First-principles data

Ba3Pd2O5 (space group #71) by r2SCAN -> density 6.94 g/cm^3, atomization energy per atom 4.88 eV/atom
KTiNbO5 (space group #11) by r2SCAN -> density 3.61 g/cm^3, energy above the convex hull of competing phases 13 meV atom⁻¹, atomization energy per atom 6.24 eV/atom
CaIn7Ga (space group #42) by r2SCAN -> density 6.63 g/cm^3, atomization energy per atom 2.56 eV/atom, DOS at EF 0.49 per eV per atom
cubic elpasolite Cs2LiLaBr6 by r2SCAN+rVV10 -> density 4.22 g/cm^3, energy above the convex hull of competing phases 14 meV atom⁻¹, atomization energy per atom 3.74 eV/atom [measured: Cs2LiLaBr6 (elpasolite, Fm-3m): density = 4.2 g/cm³ (single crystal, Ce-doped)]
MnTa4N5 (space group #63) by r2SCAN -> density 13.38 g/cm^3, energy above the convex hull of competing phases 43 meV atom⁻¹, atomization energy per atom 7.08 eV/atom, DOS at EF 0.08 per eV per atom
spinel FeV2O4 by r2SCAN -> density 5.01 g/cm^3 [measured: density = 4.86 g/cm³ (spinel, X-ray density)]
ScFe6Sn2Ge2 (space group #166) by r2SCAN -> density 7.62 g/cm^3, energy above the convex hull of competing phases 95 meV atom⁻¹, atomization energy per atom 4.31 eV/atom, DOS at EF 0.44 per eV per atom
Ba2Sb (space group I-42d) by r2SCAN+rVV10 -> density 4.67 g/cm^3, energy above the convex hull of competing phases 50 meV atom⁻¹, atomization energy per atom 3.49 eV/atom, DOS at EF 0.22 per eV per atom [measured: Ba2Sb (La2Sb type, I4/mmm): density = 5.23 g/cm³ (X-ray diffraction)]